DFT results

Calculations on MgAgAs-type LuNiSb with PBEsol yield a highest Γ-point phonon frequency of the simulation cell of 196.4 cm^-1.

Calculations on Be on Ga's site next to In on Ga's site in β-Ga2O3 in C2/m with HSE06 yield an E_bind (positive if bound) for Be_Ga¹⁺ + In_Ga⁰ ⇌ (Be_Ga-In_Ga)¹⁺ of 0.05 eV, an E_bind (positive if bound) for Be_Ga⁰ + In_Ga⁰ ⇌ (Be_Ga-In_Ga)⁰ of 0.04 eV and an E_bind (positive if bound) for Be_Ga¹⁻ + In_Ga⁰ ⇌ (Be_Ga-In_Ga)¹⁻ of 0.08 eV.

Calculations on KPbPdF6 in Imma with r²SCAN yield a separation of the two highest valence bands in the VBM spin channel of 0.00 eV.

With r²SCAN, we obtain for Li4BaB2N4 in P-1 a mh* along b of 0.83 m_e, an effective mass of holes in the a direction of 1.5 m_e and a hole eff. mass (2° from ab-plane normal) of 37 m_e.

Calculations on V6MoIr in Amm2 with r²SCAN yield a V 3d orbital occupancy per atom of 3.9, a DOS-weighted average of E − EF over occupied V 3d states of -1.57 eV, a Mo 4d orbital occupancy per atom of 5.5, a DOS-weighted average of E − EF over occupied Mo 4d states of -2.28 eV, an Ir 5d orbital occupancy per atom of 7.8 and a DOS-weighted average of E − EF over occupied Ir 5d states of -3.96 eV.

With r²SCAN, we obtain for CaPd4Au8 in I4/mmm an average atomic basin volume of calcium from Bader analysis of 13.7 Å3, an average atomic basin volume of palladium from Bader analysis of 15.6 Å3 and an average atomic basin volume of gold from Bader analysis of 20.0 Å3.

With r2SCAN+rVV10, we obtain for fcc Cu(100) on cubic ZnAl2O4(100) a shortest distance across the interface of 1.96 angstrom and a dipole-induced potential shift at the interface of -1.15 eV.

Calculations on Li4AgCrCl8 in Cmmm with r2SCAN+U yield a m(Cr) of 2.76 μ_B.

With r²SCAN, we obtain for La5Ir2Ge in I4/mcm a resistivity–mean free path product along the worst axis of 38.2 ×10⁻¹⁶ Ω m².

With r2SCAN+U, we obtain for Cr2SiO4 in Fddd (temp. 300 K) a frequency at which the normalised accumulated lattice thermal conductivity for 100 nm crystallites reaches 50% of 116 cm^-1 and a frequency at which the normalised accumulated lattice thermal conductivity for 100 nm crystallites reaches 90% of 237 cm^-1.

With PBEsol, we obtain for the (11-20) surface of YScPd2Ga2 in P-3m1 (8.8 Å slab) a work function Φ of 4.15 eV.

With r²SCAN, we obtain for the (100) surface of Ca2Be3N3F in Cmce (remark: may be polar) a surface energy of 2.08 J/m².